eitelite Na₂MgC₂O₆ by SCAN → computed electronic band gap 5.3 eV
monoclinic aluminum phosphate (P2₁), -2.4% isotropic strain within the (001) plane by r²SCAN+D3(BJ)-ATM → computed electronic band gap 6.4 eV [measured: unstrained AlPO4 (phase not stated): optical gap = 8.1 eV]
ZnGe0.25Si0.75As2 (I-42d), random alloy by HSE → computed electronic band gap 1.8 eV
Ca2FeNb2O8 (C2/c) by HSE → computed electronic band gap 2.8 eV
Tl4ZrSe4 (C2/m) by HSE → computed electronic band gap 1.4 eV
triclinic C₁₃H₂₀ClGaN₂O₂ (P1̄) by HSE → computed electronic band gap 3.9 eV
tetragonal strontium hafnate by DD-r²SCANH with spin-orbit coupling → computed electronic band gap 6.7 eV [measured: SrHfO3 (cubic perovskite, Pm-3m): band gap = 6.1 eV]
monoclinic Fe₂Fr₃Cl₈ (C2/m) by HSE → computed electronic band gap 0.0 eV
orthorhombic Ta₂Ti₂O₉ (Pmmn) by HSE → computed electronic band gap 4.7 eV
Cs3Ga2F9 (P63/mmc) by HSE → computed electronic band gap 8.4 eV
monoclinic Au₁₁MgSr (C2/m) by r²SCAN → computed electronic band gap 0.0 eV
rhombohedral KCmS₂ (R3̄m) by r²SCAN+rVV10 → computed electronic band gap 2.4 eV
trigonal Al₂Zn₇Mg₁₂ (P3̄) by r²SCAN → computed electronic band gap 0.0 eV
rhombohedral ordered Mg₀.₅Zn₀.₅Se (R3m), -2.4% isotropic strain within the (0001) plane by evGW0@r²SCAN → computed electronic band gap 3.4 eV
monoclinic Zn₃Ni₂Hf₂ (C2/m) by r²SCAN → computed electronic band gap 0.0 eV
monoclinic VS₃ (P2₁/m) by r²SCAN+rVV10 → computed electronic band gap 0.5 eV